DFT results

1. BeHgSe2 [I-42d, no. 122]: DFT-r2SCAN average atomic volume at 300 K 22.61 Å³/atom, mass density at 300 K 6.75 g/cm³, static bulk modulus 63 GPa, B(0 K) 62 GPa, B(300 K) 61 GPa, heat capacity C_p at 300 K 90.4 J/(mol K)
2. Rb2SnSi3O9 [P63/m]: DFT-r2SCAN molar heat capacity at constant volume at 50 K 58 J/(mol K), molar heat capacity at constant volume at 100 K 122 J/(mol K), molar heat capacity at constant volume at 200 K 206 J/(mol K), molar heat capacity at constant volume at 298 K 256 J/(mol K), molar heat capacity at constant volume at 600 K 328 J/(mol K), molar heat capacity at constant volume at 1000 K 356 J/(mol K)
3. Ag2ZnSnTeS3 [Cm]: r²SCAN+rVV10 molar heat capacity at constant volume at 50 K 79.2 J/(mol K), molar heat capacity at constant volume at 100 K 130.4 J/(mol K), molar heat capacity at constant volume at 200 K 173.6 J/(mol K), molar heat capacity at constant volume at 298 K 186.4 J/(mol K), molar heat capacity at constant volume at 600 K 196.0 J/(mol K), molar heat capacity at constant volume at 1000 K 198.4 J/(mol K)
4. GaLaSrGe [Amm2, no. 38]: DFT-r2SCAN energy above the ground-state hull 73 meV per atom, cohesive energy 3.85 eV/atom, DOS at E_F 0.32 per eV per atom, unrenormalized Sommerfeld coefficient γ_0 3.00 mJ/(mol K²), crystal density 5.38 g/cm³
5. AsP [P2/m, no. 10]: r²SCAN+rVV10 energy above the ground-state hull 37 meV per atom, cohesive energy 3.27 eV/atom, DOS at E_F 0.03 per eV per atom, unrenormalized Sommerfeld coefficient γ_0 0.16 mJ/(mol K²), crystal density 4.00 g/cm³
6. Al2Cr3TaC2 [P3m1, no. 156]: DFT-r2SCAN energy above the ground-state hull 92 meV per atom, cohesive energy 5.30 eV/atom, DOS at E_F 0.51 per eV per atom, unrenormalized Sommerfeld coefficient γ_0 9.60 mJ/(mol K²), crystal density 7.08 g/cm³, SOC-corrected formation energy -0.202 eV/atom
7. Al3Ga2Ba3 [Cmcm, no. 63]: DFT-r2SCAN energy above the ground-state hull 46 meV per atom, cohesive energy 3.20 eV/atom, DOS at E_F 0.43 per eV per atom, unrenormalized Sommerfeld coefficient γ_0 8.08 mJ/(mol K²), crystal density 4.38 g/cm³
8. VTaNb2Ge4Sb4 [I4mm, no. 107]: PBEsol+DMFT coefficient of the T-linear term in the electronic heat capacity 11.86 mJ/(mol K²)
9. Mn3P2 [C2/m, no. 12]: DFT-r2SCAN energy above the ground-state hull 0.0 meV per atom, cohesive energy 3.85 eV/atom, DOS at E_F 0.45 per eV per atom, unrenormalized Sommerfeld coefficient γ_0 5.35 mJ/(mol K²), crystal density 5.55 g/cm³ [experiment: Mn3P2 (phase not stated): density = 5.12 g/cm³ (291 K)]
10. YFe2GeP [I4mm]: PBEsol+DMFT coefficient of the T-linear term in the electronic heat capacity 8.620 mJ/(mol K²)
11. Au2AgPt [Cmmm, no. 65]: DFT-r2SCAN energy above the ground-state hull 5 meV per atom, cohesive energy 3.90 eV/atom, DOS at E_F 0.31 per eV per atom, unrenormalized Sommerfeld coefficient γ_0 2.88 mJ/(mol K²), crystal density 17.25 g/cm³, SOC-corrected formation energy -0.044 eV/atom
12. WMg3P4 [P-3, no. 147]: PET-MAD, harmonic, at constant volume, on a structure that the potential relaxed and DFT didn't harmonic heat capacity at 298 K by a learned potential 174.4 J/(mol K)
13. CoPt2PdGe4 [Pm]: PBEsol+DMFT coefficient of the T-linear term in the electronic heat capacity 7.360 mJ/(mol K²)
14. Al4YLa [F-43m, no. 216]: DFT-r2SCAN energy above the ground-state hull 28 meV per atom, cohesive energy 4.27 eV/atom, DOS at E_F 0.81 per eV per atom, unrenormalized Sommerfeld coefficient γ_0 11.52 mJ/(mol K²), crystal density 4.35 g/cm³
15. BaSr2BiO6 [P21/c]: DFT-r2SCAN energy above the ground-state hull 123 meV per atom, cohesive energy 4.64 eV/atom, DOS at E_F 0.28 per eV per atom, unrenormalized Sommerfeld coefficient γ_0 6.6 mJ/(mol K²), crystal density 6.00 g/cm³, SOC-corrected formation energy -2.095 eV/atom
16. Mn2FeO5 [Cmcm]: r²SCAN+U energy above the ground-state hull 54 meV per atom, DOS at E_F 0.13 per eV per atom, unrenormalized Sommerfeld coefficient γ_0 2.40 mJ/(mol K²), crystal density 4.63 g/cm³
17. 6H-Ir2CaBa3O9 [C2/c, no. 15]: DFT-r2SCAN S_vib(50 K) 45 J/(mol K), S_vib(100 K) 129 J/(mol K), S_vib(200 K) 274 J/(mol K), S_vib(298 K) 388 J/(mol K), S_vib(600 K) 622 J/(mol K), S_vib(1000 K) 807 J/(mol K)
18. VCdAg2Te4 [I-42m, no. 121]: PBEsol+DMFT coefficient of the T-linear term in the electronic heat capacity 32.104 mJ/(mol K²)
19. Li4PaNp3Te8 [R-3m]: r²SCAN+rVV10 cohesive energy 4.23 eV/atom, DOS at E_F 0.22 per eV per atom, unrenormalized Sommerfeld coefficient γ_0 8.3 mJ/(mol K²), crystal density 7.02 g/cm³
20. AgSrSb2 [P4/nmm, no. 129]: r²SCAN+rVV10 energy above the ground-state hull 72 meV per atom, cohesive energy 3.26 eV/atom, DOS at E_F 0.57 per eV per atom, unrenormalized Sommerfeld coefficient γ_0 5.32 mJ/(mol K²), crystal density 6.60 g/cm³, SOC-corrected formation energy -0.588 eV/atom
21. Ga3Au4La2Sb [P-4m2, no. 115]: DFT-r2SCAN energy above the ground-state hull 59 meV per atom, cohesive energy 3.98 eV/atom, DOS at E_F 0.43 per eV per atom, unrenormalized Sommerfeld coefficient γ_0 10.1 mJ/(mol K²), crystal density 10.58 g/cm³, SOC-corrected formation energy -0.735 eV/atom
22. Ag5(PO4)Se [P4/nmm]: DFT-r2SCAN S_vib(50 K) 65 J/(mol K), S_vib(100 K) 152 J/(mol K), S_vib(200 K) 276 J/(mol K), S_vib(298 K) 361 J/(mol K), S_vib(600 K) 530 J/(mol K), S_vib(1000 K) 664 J/(mol K)
23. Lu2PbS4 [Pnma, no. 62], element: Pb: r²SCAN, harmonic, at constant volume C_v (r2SCAN, harmonic, T = 298 K) 163.1 J/(mol K)
24. GaAg4 [Fdd2, no. 43]: DFT-r2SCAN energy above the ground-state hull 31 meV per atom, cohesive energy 2.85 eV/atom, DOS at E_F 0.25 per eV per atom, unrenormalized Sommerfeld coefficient γ_0 2.90 mJ/(mol K²), crystal density 9.72 g/cm³